Hf$_{3}$Si$_{2}$C [Cmmm, #65] by r²SCAN -> unit cell volume (Z = 2) 188.2 Å³
Sn$_{3}$PtS$_{8}$ [R$\bar{3}$m, #166] by HSE06+D3 -> unit cell volume (hexagonal axes) 818.9 Å³, number of atoms in the cell 36, volume per atom 22.75 Å³
TlPd2S3 [P-3m1] by r²SCAN -> unit cell volume (12 atoms) 260.3 Å³, volume per atom 21.69 Å³
MnFe$_{2}$Co [R$\bar{3}$m, #166] by BEEF-vdW -> unit cell volume (hexagonal axes) 144.5 Å³, number of atoms in the cell 12
Cu2ZrCl6 [P-31m] by HSE06+D3 -> unit cell volume 192.3 Å³, number of atoms in the cell 9
B2 AuLi by PET-MAD-S 1.6 (machine-learned potential) -> unit cell volume (Z = 1) 29.99 Å³, volume per atom 15.00 Å³
CeNi$_{4}$Al [Cmmm, #65] by MACE-MPA-0 (machine-learned potential) -> unit cell volume (Z = 2) 172.2 Å³
LaFeGe3 [I4mm] by PET-OMat-S (machine-learned potential) -> unit cell volume (Z = 2) 191.4 Å³, volume per atom 19.14 Å³
GeOSe [P2$_{1}$3, #198] by r²SCAN -> unit cell volume (Z = 4) 177.6 Å³
Co$_{4}$Ni$_{4}$Ge$_{3}$Si$_{5}$ [Pm, #6] by r²SCAN -> unit cell volume 194.7 Å³, number of formula units Z 1, volume per atom 12.17 Å³
TlNbO3 [Fd-3m] by r²SCAN+rVV10 -> unit cell volume 1203 Å³, number of formula units Z 16
BaCu$_{2}$ [Cmcm, #63] by r²SCAN -> unit cell volume 369.6 Å³, number of formula units Z 4